At the r²SCAN level, tetragonal AlCu₂LaZn [No. 119] shows a formation energy of -0.31 eV/atom. At the r²SCAN level, cubic AlMnNiPd [No. 216] shows a formation energy of -0.56 eV/atom.